First-principles data

InLa₂ in P6₃/mmc was studied in PBEsol, where its unit-cell volume (6 atoms) equals 185.7 Å³.

Within r2SCAN+U, Ba₃VO₆B in P2₁ is found to have a unit cell volume of 371.1 Å³ and a number of formula units Z of 2.

AuTiZr in I4mm was studied in LDA, where its unit cell volume (6 atoms) equals 108.3 Å³.

Nb₅TaN₆ in Cm was studied in PET-OMAD-S (machine-learned potential), where its unit cell volume equals 250.7 Å³, its number of atoms in the cell equals 24 and its volume per atom equals 10.45 Å³.